Compound & Symmetry & measured & Functional & Longitudinal velocity of sound [km s⁻¹] & Transverse acoustic velocity [km s⁻¹] & Characteristic Debye temperature Θ [K] \\
\hline
TiN (titanium nitride) & - & longitudinal speed of sound 9.4 km/s (Brillouin scattering), transverse speed of sound 5.72 km/s (Brillouin scattering), Debye temperature 636 K (B1, calorimetric, computed per mole of metal atoms only, low-temperature specific heat) & AM05 & 10.2 & 6.05 & 946 \\
tetragonal SrAuSi$_3$ & #107 & Debye temperature 410 K (BaNiSn3 type, polycrystal, calorimetric, specific heat) & vdW-DF2 & 4.04 & 2.11 & 251 \\